First-principles data

formula & symmetry & functional & result \\
\hline
RhPtO4 & Cmmm & DFT-PBE & unit cell volume 131.3 Å³; number of atoms in the cell 12 \\
CuF$_{2}$ (cupric fluoride) & #62 & r²SCAN+U & cell volume V 140.6 Å³; number of formula units Z 4 \\
Ca$_{11}$Fe$_{2}$N$_{10}$ & #8 & DFT-r2SCAN & volume of the unit cell (46 atoms) 802.7 Å³; volume per atom 17.45 Å³ \\
NaN$_{2}$HO$_{6}$ & #15 & DFT-r2SCAN & cell volume V 452.4 Å³; number of formula units Z 4; volume per atom 11.31 Å³ \\
LaBiZnO4 & Pc & r²SCAN+rVV10 & unit cell volume 205.2 Å³; number of formula units Z 2; volume per atom 14.66 Å³ \\
bromargyrite (silver(I) bromide) & - & DFT-r2SCAN & unit cell volume (Z = 4) 193.4 Å³ \\
Rh$_{5}$Au$_{4}$ & #139 & DFT-HSE06 & cell volume V (18 atoms) 277.1 Å³; volume per atom 15.39 Å³ \\
W$_{2}$Mo$_{3}$N$_{5}$ & #187 & DFT-PBE & unit cell volume 102.8 Å³; number of formula units Z 1; volume per atom 10.28 Å³ \\
Hg$_{3}$Se$_{2}$Te & #156 & DFT-r2SCAN & cell volume (6 atoms) 189.0 Å³ \\
GaIrSe3 & P-3m1 & r²SCAN+rVV10 & unit-cell volume 220.6 Å³; number of atoms in the cell 10 \\
O3-lithium chromium oxide & - & r²SCAN+U & unit cell volume (hexagonal axes) 104.8 Å³; number of atoms in the cell 12 \\
Na5Li3 & Im-3m & mBEEF & conventional cell volume (16 atoms) 473.7 Å³; volume per atom 29.60 Å³ \\
2H-aluminium phosphide & - & SevenNet-0 (machine-learned potential) & unit cell volume (Z = 2) 83.33 Å³; volume per atom 20.83 Å³ \\
Sc$_{4}$ZrS & #15 & BEEF-vdW & unit cell volume 549.3 Å³; number of formula units Z 4 \\
chalcopyrite copper aluminum telluride & - & DFT (LDA) & volume of the conventional unit cell (Z = 4) 423.2 Å³ \\
Cs$_{4}$Al$_{3}$F$_{13}$ & #123 & DFT (LDA) & cell volume 299.4 Å³; number of formula units Z 1; volume per atom 14.97 Å³ \\